First-principles data

When Mg$_3$Au$_2$Ga$_3$ (space group No. 63) is calculated with r²SCAN, the energy above the hull (EAH) is 24 meV/atom, the energy of cohesion is 2.92 eV per atom, the density of states at the Fermi level is 0.30 per eV per atom, the bare electronic specific heat coefficient γ is 5.60 mJ/(mol K²), the calculated density is 7.50 g/cc and the heat of formation with spin-orbit effects included is -0.374 eV per atom.